Calculated properties

r2SCAN predicts that Sr3PtIn3 [C2/m] has a distance to the convex hull of 33 meV/atom, an atomisation energy per atom of 3.28 eV per atom, a density of states at the Fermi level of 0.58 per eV per atom, a bare linear specific-heat coefficient γb of 9.59 mJ/(mol K²), a mass per unit volume of 6.13 g/cm3 and a DFT+SOC formation energy of -0.663 eV per atom.
r2SCAN+U predicts that orthorhombic CaV4O10 [Pmm2, no. 25] has a vibrational entropy S_vib at T = 100 K of 68 J/(mol K), a vibrational entropy S_vib at T = 200 K of 177 J/(mol K), a vibrational entropy S_vib at T = 298 K of 274 J/(mol K), a vibrational entropy S_vib at T = 600 K of 489 J/(mol K) and a vibrational entropy S_vib at T = 1000 K of 669 J/(mol K).
PBEsol predicts that MoSi2-type Zr2Pd [I4/mmm, no. 139] has a lowest zone-center optical phonon frequency (negative if imaginary) of 121.1 cm-1, an average linear thermal expansion coefficient at 300 K of 9.627 ppm/°C, a macroscopic Grüneisen parameter at 300 K of 1.857, a Cp (300 K) of 74.58 J/(mol K) and an entropy (298.15 K) of 118.26 J/(mol K).
PBEsol+DMFT gives the (110) surface of TiFe2Si [Fm-3m] (9.9 Å film) an electronic specific-heat coefficient γ of 11.192 mJ/(mol K²).